Simulation summary

According to r2SCAN, AgAuZn₄ (C2/m) has a n(Ag 4d) per atom summed over filled states of 9.9, an occupied Ag 4d band center relative to the Fermi level of -5.50 eV, a n(Au 5d) per atom summed over filled states of 9.8, an occupied Au 5d band center relative to the Fermi level of -5.25 eV, a n(Zn 3d) per atom summed over filled states of 10 and an occupied Zn 3d band center relative to the Fermi level of -7.96 eV.
According to PBEsol, SrCaPb₂O₆ (Pmc2₁) (fixed SrCaTi₂O₆ cell) has a lowest zone-center optical phonon frequency (negative if imaginary) of 39.46 cm⁻¹, a ⟨ε∞⟩ of 5.126 and a directionally averaged long-wavelength refractive index of 2.264.
According to r2SCAN, CaRh₆Ge₃Sb (P-6m2) has a volume per atom of 16 Å^3/atom.
At the r2SCAN+rVV10 level, Cs₄Rb₃AgCl₈ (C2/m) shows an E_f of -2.0 eV atom⁻¹.
According to r2SCAN+rVV10, AgSbS (Pnma) has a calculated density of 5.45 g/cm^3, an energy above the convex hull of competing phases of 72 meV atom⁻¹ and a crystal binding energy relative to isolated atoms of 3.12 eV atom⁻¹.
According to HSE06, CaCoPoO5 (C2/c) has a largest sphere-integrated Co moment magnitude of 2.46 μ_B.
According to r2SCAN, MnAlGe (Cm) has a B0 of 82 GPa.
At the r2SCAN+rVV10 level, Ca₆ScBi₃N₂ (I4/mmm) (without spin polarization) shows a B0 of 54 GPa.
According to r2SCAN, Fe2Pd3Zn (P4/mmm) has a calculated density of 9.953 g/cm^3, an average nearest-neighbor distance of 2.658 Å, a unit-cell edge length a of 2.760 Å, a lattice parameter c of 10.87 Å and a ⟨d⟩ from the Zn site to its 12 NNs of 2.683 Å.
At the r2SCAN level, Y₂O₂(SeO₄) (I4₁/acd) shows a 298 K rms displacement ⟨u_c²⟩^(1/2) of yttrium atoms of 0.067 Å, a root-mean-square displacement of yttrium perpendicular to the c axis at 298 K of 0.066 Å, a 298 K rms displacement ⟨u_c²⟩^(1/2) of selenium atoms of 0.055 Å, a root-mean-square displacement of selenium perpendicular to the c axis at 298 K of 0.073 Å, a 298 K rms displacement ⟨u_c²⟩^(1/2) of oxygen atoms of 0.083 Å and a root-mean-square displacement of oxygen perpendicular to the c axis at 298 K of 0.088 Å.
At the PBE0 level, Magnéli phase V₅O₉ (remark: the magnetic order is undecided) shows a highest magnetic moment on any atom of 1.53 μ_B, a magnetization of 0.58 T and an energy gain of the FM state over the most stable alternative spin configuration of 0.0 meV per magnetic atom.
At the r2SCAN level, BiSnF₅ (C2/c) (remark: has imaginary modes; without LO-TO splitting) shows a highest optical phonon frequency at Γ of 503 cm⁻¹.
At the r2SCAN level, BaMg₆Ag₄ (P-6m2) shows an E_f of -0.2 eV atom⁻¹.
At the PBEsol level, SnGe3Pb6 (I-4m2) (-1.5% biaxial strain in the (001) plane) shows a volume per atom of 34 Å^3/atom.
According to r2SCAN + SOC, electron carriers in Ag₂HgGeS₄ (I-42m) (remark: The undoped crystal's own electrons and holes change the coefficient by 10 μV/K or more up to 10¹⁸ per cm³ at 900 K, and the second set's often at heavier doping and lower temperature too. Those values hang on the gap, and on giving electrons and holes the same relaxation time. r2SCAN usually makes a gap too narrow. HSE06 gives these bands a gap of 1.22 eV) has a Seebeck coefficient S at T = 900 K and doping concentration 1e+18 cm⁻³ of -236 uV/K, a Seebeck coefficient S at T = 900 K and doping concentration 1e+19 cm⁻³ of -196 uV/K and a Seebeck coefficient S at T = 900 K and doping concentration 1e+20 cm⁻³ of -82 uV/K.
At the r2SCAN level, Sc3RhInGa2Ge2 (Amm2) shows a Ge 4s projected DOS at the Fermi level (states/eV per Ge atom) of 0.014 and a Ge 4p projected DOS at the Fermi level (states/eV per Ge atom) of 0.063.
According to a dielectric-dependent hybrid + SOC, the interface of sodium antimonate with AgTa₀.₂₅Nb₀.₇₅O₃ grown on K₀.₅Na₀.₅NbO₃(001) (remark: this method failed a lab check: barrier for electrons) has a conduction-band edge of AgTa₀.₂₅Nb₀.₇₅O₃ above that of NaSbO₃ of 0.733 eV.
At the r2SCAN level, Ni4GeSi (Pnma) shows an EFG Vzz (Ge) of 9.03 ×10²¹ V/m², a quadrupole asymmetry parameter for germanium of 0.38, a Ge quadrupolar coupling constant CQ (absolute value) of 42.8 MHz, a highest ν_NQR(Ge) of 7.05 MHz, an EFG Vzz (Si) of 0.94 ×10²¹ V/m² and a quadrupole asymmetry parameter for silicon of 0.93.
According to r2SCAN, Ta₂AuMg (P4/mmm) has an in-plane ρ0 × λ (⊥ c) of 7.451 10⁻¹⁶ Ω m² and a ρ0 × λ (∥ c) of 19.07 10⁻¹⁶ Ω m².
According to r2SCAN, Li₂InGaSe₄ (I-4) (under 6 GPa) has a unit-cell edge length a of 5.644 Å, a lattice parameter c of 11.01 Å, a calculated density of 4.870 g/cm^3, an average nearest-neighbor distance of 2.396 Å, a smallest first-neighbour distance of indium of 2.542 Å and a longest In–X distance (X = first-shell neighbor) of 2.542 Å.
According to r2SCAN shifted to the HSE06 gap, Na2Ba2UO2S4 (P-1) has a long-wavelength limit of the optical refractive index n∞ of 2.14, an electronic part of the relative permittivity (εel) of 4.57, an index of refraction at 589 nm of 2.27, a Δn (long-wavelength limit) of 0.196, a birefringence (λ = 589 nm) of 0.311 and a direct absorption onset at α = 1 μm⁻¹ of 2.80 eV.
According to r2SCAN, YZrSbO₆ (P-31c) has a m*_DOS (electrons) of 1.3 mₑ, an effective conduction band density of states (300 K) of 3.8e+19 cm⁻³, an energy offset of the second conduction band from the first of 0.05 eV, a hole effective mass mp* of 5.2 mₑ, a mdh* of 15 mₑ and an effective density of states for holes at T = 300 K of 1.4e+21 cm⁻³.
According to r2SCAN+rVV10, C₁₁H₉F₂NO₃ (P2₁) has a minimum hydrogen–oxygen bond distance d_min of 1.01 Å, a minimum carbon–hydrogen bond distance d_min of 1.08 Å, a minimum carbon–oxygen bond distance d_min of 1.22 Å, a minimum carbon–fluorine bond distance d_min of 1.34 Å, a minimum carbon–nitrogen bond distance d_min of 1.35 Å and a first-neighbor distance r(C–C) of 1.38 Å.
According to r2SCAN+rVV10 with HSE06 band edges, a palmierite-type barium orthovanadate (01-12)/tetragonal barium titanate (110) stack has a valence-band edge of Ba₃V₂O₈ above that of BaTiO₃ of -0.340 eV and a conduction-band edge of Ba₃V₂O₈ above that of BaTiO₃ of 1.72 eV.